Simulation summary

With r²SCAN+rVV10, we obtain for Ca₂Ge₄AsP₃ in No. 6 a DOS within ~0.4 eV of EF of 0.084 states/eV per atom, an arithmetic mean of the Voigt and Reuss shear moduli of 48.05 GPa, a Hill-averaged Young's modulus of 113.8 GPa, a highest Gamma-point phonon wavenumber of the calculated cell of 309.6 cm^-1, a ΔH_mix relative to CaGe₂P₂ (R-3m) and CaGe₂As₂ (R-3m) of 3.142 meV per atom and a polycrystalline Poisson's ratio ν (Hill average) of 0.184.
With DFT-r2SCAN, we obtain for Ta5Si3N in P63/mcm a V/N of 14.3 Å³ per atom.